## Al4Ga2AsP5 [P3m1, #156]
PET-OMAD-S (machine-learned potential) results
isotropic shear modulus μ (Hill approximation): 42.01 GPa
aggregate Young's modulus Y (VRH): 107.0 GPa
elastic tensor component C11: 143.0 GPa
elastic tensor component C12: 50.61 GPa
elastic tensor component C13: 41.54 GPa
elastic tensor component C33: 152.9 GPa

## V3TiO6 [R3, #146]
MACE-MPA-0 (machine-learned potential) results
isotropic shear modulus μ (Hill approximation): 66.62 GPa
aggregate Young's modulus Y (VRH): 179.1 GPa
elastic tensor component C11: 285.9 GPa
elastic tensor component C12: 156.4 GPa
elastic tensor component C13: 143.9 GPa
elastic tensor component C33: 266.5 GPa